DFT results

formula  space group  system  theory  E$_{ads}$ of CO (HSE06) [eV]
tetragonal SnCdAg$_2$Te$_4$  I$\bar{4}$2m  (001) surface plane  the study of adsorption in HSE06 (starting from r2SCAN's structures)  -0.04